Calculated properties

compound  method  remark  result
ML PdSe2 contacted by Pd(111)  r2SCAN+rVV10  -  rigid work of separation 1.88 J/m^2; interlayer distance 2.06 Å; work function Φ of the contact 5.32 eV; vacuum level shift on adding the 2D layer -0.284 eV
ML arsenene contacted by Cu(110)  r2SCAN+rVV10  -  rigid work of separation 1.19 J/m^2; interlayer distance 2.18 Å; work function Φ of the contact 4.49 eV; vacuum level shift on adding the 2D layer -0.250 eV
monolayer PtTe2 on Y(0001)  r2SCAN+rVV10  the sheet didn't stay whole  rigid work of separation 1.92 J/m^2; interlayer distance 2.51 Å; work function Φ of the contact 3.37 eV; vacuum level shift on adding the 2D layer 1.24 eV
ML GeSe contacted by VS2  r2SCAN+rVV10  -  rigid work of separation 0.364 J/m^2; interlayer distance 3.21 Å; work function Φ of the contact 5.660 eV; vacuum level shift on adding the 2D layer -0.583 eV
monolayer WS2 on Co(0001)  r2SCAN+rVV10  -  rigid work of separation 1.10 J/m^2; interlayer distance 2.26 Å; work function Φ of the contact 5.19 eV; vacuum level shift on adding the 2D layer -0.635 eV
ML SnO contacted by Tl(0001)  r2SCAN+rVV10  -  rigid work of separation 0.379 J/m^2; interlayer distance 3.15 Å; work function Φ of the contact 3.62 eV
monolayer ZrS2 on PtTe  r2SCAN+rVV10  -  rigid work of separation 0.297 J/m^2; interlayer distance 3.33 Å; work function Φ of the contact 4.782 eV; vacuum level shift on adding the 2D layer 0.547 eV
ML WS2 contacted by Nb2CS2  r2SCAN+rVV10  -  rigid work of separation 0.323 J/m^2; interlayer distance 3.262 Å; work function Φ of the contact 5.784 eV; vacuum level shift on adding the 2D layer -0.212 eV
monolayer PtSe2 on TiC(100)  r2SCAN+rVV10  -  rigid work of separation 0.703 J/m^2; interlayer distance 2.716 Å; work function Φ of the contact 4.638 eV; vacuum level shift on adding the 2D layer 0.120 eV
monolayer arsenene on MoSi2(110)  r2SCAN+rVV10  -  rigid work of separation 1.36 J/m^2; interlayer distance 2.48 Å; work function Φ of the contact 4.21 eV; vacuum level shift on adding the 2D layer 0.185 eV
ML PtSe2 contacted by Cu3Au(111)  r2SCAN+rVV10  -  rigid work of separation 0.926 J/m^2; interlayer distance 2.49 Å; work function Φ of the contact 5.20 eV; vacuum level shift on adding the 2D layer -0.361 eV
monolayer MoSi2N4 on In(001)  r2SCAN+rVV10  -  rigid work of separation 0.294 J/m^2; interlayer distance 3.544 Å; work function Φ of the contact 4.050 eV; vacuum level shift on adding the 2D layer -0.290 eV
ML PdSe2 contacted by Sb(01-12)  r2SCAN+rVV10  -  rigid work of separation 0.358 J/m^2; interlayer distance 3.165 Å; work function Φ of the contact 4.251 eV; vacuum level shift on adding the 2D layer 0.275 eV
ML MoSe2 contacted by ZrC(100)  r2SCAN+rVV10  -  rigid work of separation 0.574 J/m^2; interlayer distance 3.14 Å; work function Φ of the contact 4.01 eV; vacuum level shift on adding the 2D layer 0.152 eV
ML SnSe contacted by VN(100)  r2SCAN+rVV10  -  rigid work of separation 0.623 J/m^2; interlayer distance 2.98 Å; work function Φ of the contact 3.81 eV; vacuum level shift on adding the 2D layer 0.0484 eV
monolayer WSi2N4 on TiN(100)  r2SCAN+rVV10  -  rigid work of separation 0.466 J/m^2; interlayer distance 3.114 Å; work function Φ of the contact 2.814 eV; vacuum level shift on adding the 2D layer 0.093 eV
ML MoTe2 contacted by Al(111)  r2SCAN+rVV10  -  rigid work of separation 0.424 J/m^2; interlayer distance 3.26 Å; work function Φ of the contact 4.04 eV
ML ZrSe2 contacted by W(100)  r2SCAN+rVV10  -  rigid work of separation 2.318 J/m^2; interlayer distance 2.057 Å; work function Φ of the contact 4.257 eV; vacuum level shift on adding the 2D layer 0.796 eV
ML MoSSe (S side down) contacted by VS2  r2SCAN+rVV10  -  rigid work of separation 0.343 J/m^2; interlayer distance 3.13 Å; work function Φ of the contact 5.69 eV; vacuum level shift on adding the 2D layer -0.881 eV
ML MoSe2 contacted by TiS2  r2SCAN+rVV10  -  rigid work of separation 0.299 J/m^2; interlayer distance 3.316 Å; work function Φ of the contact 5.943 eV; vacuum level shift on adding the 2D layer -0.400 eV
ML WSi2N4 contacted by NiSi2(111)  r2SCAN+rVV10  -  rigid work of separation 0.318 J/m^2; interlayer distance 3.354 Å; work function Φ of the contact 4.665 eV; vacuum level shift on adding the 2D layer -0.314 eV
ML ZrNCl contacted by Al(111)  r2SCAN+rVV10  -  rigid work of separation 0.283 J/m^2; interlayer distance 3.53 Å; work function Φ of the contact 4.17 eV; vacuum level shift on adding the 2D layer 0.576 eV
ML h-BN contacted by IrO2(110)  r2SCAN+rVV10  -  rigid work of separation 1.366 J/m^2; interlayer distance 1.959 Å; work function Φ of the contact 6.013 eV; vacuum level shift on adding the 2D layer -0.382 eV
ML WSi2N4 contacted by ZrSiSe  r2SCAN+rVV10  -  rigid work of separation 0.306 J/m^2; interlayer distance 3.34 Å; work function Φ of the contact 4.90 eV; vacuum level shift on adding the 2D layer -0.0845 eV